Compound  System  Functional  Remark  HSE06 donor charge transition level below the conduction band minimum [eV]  min(ET − EV, EC − ET) for the deepest defect level in HSE06 [eV]
luzonite-type AlAs4Ga3  Si atom occupying a Ga lattice site (Si_Ga)  a hydrogen-like model (on r²SCAN's band mass)  a hydrogen-like estimate  0.01  0.01